Calculated properties

Calculations on BaInP [No. 62] with PET-OMat-S (machine-learned potential) yield a cell volume V (Z = 4) of 373.3 Å³ and a volume per atom of 31.11 Å³.
Calculations on tantalum pentoxide [No. 12] with PBEsol (remark: doubtful: a label or description may not fit the structure that was computed) yield a cell volume V of 251.0 Å³ and a number of atoms in the cell of 14.
Calculations on V6PtCd [No. 200] with r²SCAN+D3(BJ) yield a cell volume V of 111.4 Å³ and a number of atoms in the cell of 8.
With r2SCAN, we obtain for Sr3CdC4N8 [R-3m] a cell volume V (hexagonal axes) of 774.2 Å³, a number of atoms in the cell of 48 and a volume per atom of 16.13 Å³.
Calculations on B2 LuIr [No. 221] with rVV10 yield a cell volume V (2 atoms) of 38.84 Å³.
Calculations on LiTaO2 [P63/mmc] with MACE-MPA-0 (machine-learned potential) yield a cell volume V (Z = 2) of 78.86 Å³ and a volume per atom of 9.857 Å³.
Calculations on Ga7RhTi8O28 [P1] with HSE06 yield a cell volume V of 560.1 Å³, a number of formula units Z of 1 and a volume per atom of 12.73 Å³.
Calculations on arsenic monoselenide [No. 164] with r²SCAN+rVV10 yield a cell volume V (12 atoms) of 276.0 Å³.